Simulation summary

We ran r2SCANh on scheelite lithium yttrium fluoride and found that its conventional cell volume is 283.9 Å³ and its number of atoms in the cell is 24.
When CrIrLu2O8 (space group #65) is calculated with PET-OMat-S (machine-learned potential), the conventional cell volume is 296.7 Å³ and the number of formula units Z is 2.
We ran rev-vdW-DF2 on Si4C3Ge (space group P3m1) and found that its conventional cell volume is 106.9 Å³ and its number of atoms in the cell is 8.
We ran DFT-r2SCAN on Zr2Y4CN5 (space group #12) and found that its conventional cell volume is 334.2 Å³, its number of formula units Z is 2 and its volume per atom is 13.93 Å³.
We ran DFT-r2SCAN on Zr6TiZn5 (space group Cmmm) and found that its conventional cell volume is 451.4 Å³ and its number of formula units Z is 2.
We ran PET-MAD-S 1.6 (machine-learned potential) on W2NbSi6 (space group #12) and found that its conventional cell volume is 246.5 Å³ and its number of atoms in the cell is 18.
We ran DFT-PBE on In5P2As2Sb (space group #44) and found that its conventional cell volume is 590.7 Å³, its number of formula units Z is 2 and its volume per atom is 29.54 Å³.
We ran revPBE+D3 on rock-salt LiBr (space group Fm-3m) and found that its conventional cell volume (Z = 4) is 152.2 Å³ and its volume per atom is 19.03 Å³.
We ran PET-OMAD-S (machine-learned potential) on carbon dioxide (space group #122) and found that its conventional cell volume is 91.38 Å³, its number of formula units Z is 4 and its volume per atom is 7.615 Å³.
We ran PET-OMat-S (machine-learned potential) on Ga4N3As (space group #156) and found that its conventional cell volume (8 atoms) is 113.6 Å³ and its volume per atom is 14.21 Å³.
When BiIn2Cu2Co2Sb (space group #6) is calculated with DFT-HSE06, the conventional cell volume (8 atoms) is 136.8 Å³.
We ran DFT-PBE on Sn3SiO8 (space group C2/m) and found that its conventional cell volume is 272.2 Å³ and its number of formula units Z is 2.
We ran DFT-r2SCAN on Cu2BiO4 (space group #88) and found that its conventional cell volume is 324.5 Å³, its number of atoms in the cell is 28 and its volume per atom is 11.59 Å³.
We ran MS-PBEl on LuNa2GaS4 (space group I-4) and found that its conventional cell volume is 429.9 Å³, its number of atoms in the cell is 16 and its volume per atom is 26.87 Å³.
When InZnTi4N2 (space group #187) is calculated with optB88-vdW, the conventional cell volume (8 atoms) is 111.0 Å³ and the volume per atom is 13.87 Å³.
When rock-salt GaN (space group Fm-3m) is calculated with DFT-r2SCAN, the conventional cell volume (Z = 4) is 75.37 Å³.